Crystal  Space group  Method  Result
hexagonal CaMn2As2  No. 194  DFT (r2SCAN)  largest principal effective mass of holes 1.24 m_0; energy separation to the next band at the valence band maximum 0.00 eV; closest approach in energy of the next band to the lowest conduction band in the vicinity of the CBM 0.25 eV; minimum energy spacing between the highest and second-highest valence bands near the band edge 0.00 eV
rhombohedral CsSnAs3O6  No. 146  DFT (r2SCAN)  largest principal effective mass of holes 5.57 m_0; energy separation to the next band at the valence band maximum 0.50 eV; closest approach in energy of the next band to the lowest conduction band in the vicinity of the CBM 0.00 eV; minimum energy spacing between the highest and second-highest valence bands near the band edge 0.39 eV; splitting between the spin-up and spin-down conduction band minima 0.00 eV; depth of the highest opposite-spin valence state below the valence band maximum 0.00 eV